DFT results

1. chalcopyrite CuGaS2: r2SCAN meta-GGA highest zone-center phonon frequency with LO-TO splitting 390 1/cm